Formula, Space group, Method, Width of hyperbolic range [eV], Mean interband ε2 from 800 to 2500 nm
In7Sn2Bi3, P2/m, r2SCAN+rVV10, 0.00, 93
Ca2Pt7InP3, I-4m2, DFT-r2SCAN, 0.00, 34
Ag3Ga, P-6m2, DFT-r2SCAN, 0.00, 49
LaMg7, P-6m2, DFT-r2SCAN, 0.00, 60
Mg4RhPtIn2, P-6m2, DFT-r2SCAN, 0.00, 20
Ni9Sn2Sb, P4/mmm, DFT-r2SCAN, 0.00, 56
Au3Zn7, C2/m, DFT-r2SCAN, 0.00, 39
La3CoIn, P6_3/mmc, DFT-r2SCAN, 0.00, 43
Ca2Au3, Immm, DFT-r2SCAN, 0.00, 25
BaIr2Ga3, Cmcm, DFT-r2SCAN, 0.00, 39
Ca2Zn2In, Immm, DFT-r2SCAN, 0.00, 34
BaSrIrSi, R3m, r2SCAN+rVV10, 0.00, 22
Hf3Ir2Zn, P4/mmm, DFT-r2SCAN, 0.00, 31
Sc2MoInC, P4/mmm, DFT-r2SCAN, 0.00, 25
Ba2Pd6BSb, R-3m, DFT-r2SCAN, 0.00, 28
TaMo3, Cmmm, DFT-r2SCAN, 0.00, 30
SrIn4Sn4, P4_2/nmc, DFT-r2SCAN, 0.00, 88
La2Pd4AuAl3, P-4m2, DFT-r2SCAN, 0.00, 41
Rh3Te4, C2/m, DFT-r2SCAN, 0.00, 29
RhPdGa2, C2/m, DFT-r2SCAN, 0.00, 27
Ti4N5, I4/m, DFT-r2SCAN, 0.00, 7.8
YMg9Zn2, I41/amd, DFT-r2SCAN, 0.00, 72
Sr2Rh3Si, R-3m, DFT-r2SCAN, 0.00, 29
Sc6PdCu5, Cmmm, DFT-r2SCAN, 0.00, 21